First-principles data

crystal & space group & method & R(450 nm) [%] & R(550 nm) [%] & R(633 nm) [%] & R(650 nm) [%] \\
\hline
Cu$_{2}$Mg$_{2}$Sr & C2/m, #12 & r²SCAN & 59 & 72 & 77 & 78 \\
SnBi$_{2}$AgSe$_{4}$ & P2/m, #10 & r2SCAN+rVV10 & 62 & 59 & 57 & 56 \\
Al$_{6}$Au$_{3}$La$_{2}$ & P-62m, #189 & r²SCAN & 50 & 51 & 48 & 47 \\
AuP$_{3}$ & Pmmn, #59 & r²SCAN & 45 & 41 & 39 & 38 \\
Y$_{8}$As$_{3}$PSe$_{3}$ & R-3m, #166 & r2SCAN+rVV10 & 27 & 19 & 20 & 24 \\
AlHf$_{2}$Si & P2$_{1}$/m, #11 & r²SCAN & 46 & 48 & 49 & 49 \\
SnZr$_{3}$ & Pm-3m, #221 & r²SCAN & 56 & 48 & 49 & 52 \\
Zr4BTe4 & C2/m & r²SCAN & 38 & 41 & 41 & 41 \\